GdN [Fm-3m] was studied in rVV10, where its unit-cell volume (8 atoms) equals 125.9 Å³. Within DFT (PBE), Tb2Mn14Ga3C2 [P-1] is found to have a cell volume V (21 atoms) of 275.1 Å³. monoclinic GaAl2InSc4N8 [No. 10] was studied in PET-OMAD-S (machine-learned potential), where its cell volume V equals 167.9 Å³ and its number of formula units Z equals 1. Within HSEsol, Hf2Nb3Pt [R-3m] is found to have a unit cell volume (hexagonal axes) of 333.3 Å³ and a number of formula units Z of 3. Sc6ZrIn5 [Immm] was studied in r2SCAN meta-GGA, where its conventional cell volume (24 atoms) equals 543.8 Å³. FeI2 [P-3m1] was studied in revTPSS, where its conventional cell volume equals 118.9 Å³, its number of atoms in the cell equals 3 and its volume per atom equals 39.65 Å³. Within r2SCAN meta-GGA, rhombohedral Bi8Pd3Pt [No. 148] is found to have a unit cell volume (hexagonal axes) of 932.7 Å³ and a number of formula units Z of 3. Within r2SCAN+D3(BJ)-ATM, rhombohedral In4Ga4As4BiSb3 [No. 160] is found to have a volume of the unit cell (hexagonal axes, 48 atoms) of 1379 Å³.